DFT results

1. PdSe2I2Br4 (P-1): r²SCAN+rVV10 volume of the unit cell (9 atoms) 290.7 Å³
2. MgZn3S2Te2 (R3m, rhombohedral): PBEsol volume of the unit cell (hexagonal axes) 586.5 Å³, number of formula units Z 3, volume per atom 24.44 Å³
3. cesium yttrium sulfide (CsYS2) (R-3m, rhombohedral): r²SCAN+rVV10 volume of the unit cell (hexagonal axes, Z = 3) 343.9 Å³
4. Cu2NbO3 (P2/c): r2SCAN volume of the unit cell 573.6 Å³, number of atoms in the cell 48
5. intermetallic Nb2MoRu (Fm-3m, cubic): PET-OMAD-S (machine-learned potential) volume of the unit cell (16 atoms) 253.5 Å³, volume per atom 15.85 Å³
6. intermetallic Sr3Au2Sn (P4/mmm, tetragonal): r2SCAN volume of the unit cell 175.9 Å³, number of atoms in the cell 6
7. beryllium zinc selenide (BeZnSe2) (P3m1, trigonal): PBEsol volume of the unit cell 78.56 Å³, number of atoms in the cell 4
8. TiMoRu3Ni3 (P4mm): r2SCAN volume of the unit cell 102.8 Å³, number of formula units Z 1, volume per atom 12.85 Å³